MgInRhO4 [P4122] / hybrid DFT (HSE06) / computed electronic band gap: 2.63 eV
C10H16Cl4N6Pd [P-1] / r2SCAN+rVV10 / closest N–H contact distance: 1.01 Å / closest C–H contact distance: 1.08 Å / closest C–N contact distance: 1.34 Å / closest H–Cl contact distance: 2.30 Å / closest Pd–Cl contact distance: 2.31 Å
Nb5BeZn2 [I4/mcm], spin-orbit: if heavy / r2SCAN with the coupling to phonons / linear specific heat coefficient γel (r2SCAN, incl. any SOC correction): 25.18 mJ/(mol K²)
Co5Si [C2/m] / DFT (r2SCAN) / net spin moment: 1.39 Bohr magnetons per atom
InAl2As3 [Cc] / hybrid DFT (HSE06) / computed electronic band gap: 2.04 eV
KF(100) deposited on LiCl(100) / r2SCAN+rVV10 with HSE06 band edges / VBM of KF relative to LiCl: -1.72 eV / CBM of KF relative to LiCl: -1.22 eV
Nb3Ru4Cu [I4/mmm], biaxial ε∥ = -3.6%, (001) plane / DFT-PBEsol / lowest zone-centre optic mode frequency (negative when imaginary): 116.0 cm⁻¹
Rb2USnSe4 [P2/m] / r2SCAN+rVV10 / magnitude of the U spin magnetic moment with spin-orbit coupling: 1.90 μ_B
Ag3Mg2BiO6 [C2/m] / DFT-PBEsol / bulk elastic modulus: 109 GPa
MoSi3C4 [Pmm2] / DFT (LDA) / density of states within about 0.4 eV of the Fermi energy: 0.304 states/eV per atom
2H-LiTaSe2, temperature: 300, bands: hse06, carriers: holes, doping: 19 / phonons at Γ and the response to a field (r2SCAN) / total (electronic + ionic) dielectric constant passed to AMSET: 15.2 / effective polar optical phonon energy: 44 meV
cubic antiperovskite Sr3SbN / r2SCAN+rVV10 / volumetric mass density: 4.81 g/cm3 / signed distance to the hull of all other phases (positive above): -105 meV/atom / cohesion energy: 3.85 eV/atom
Tm2V2O7 [Fd-3m] / r2SCAN+U / C11: 391 GPa / C12: 135 GPa / C44: 91.7 GPa
SD-Li2PO2N, electrons / HSE06 + spin-orbit coupling / (PF/τ)_max (300 K): 4.5 ×10¹⁰ W/(m K² s) / (PF/τ)_max (600 K): 17 ×10¹⁰ W/(m K² s) / (PF/τ)_max (900 K): 35 ×10¹⁰ W/(m K² s)
sodium orthostannate(1 0 1) [P-1] / r2SCAN+rVV10 / E_surf: 0.69 J/m²
In5Bi3 [I4/mcm] / r2SCAN+rVV10 / V/N: 28.2 Å³ per atom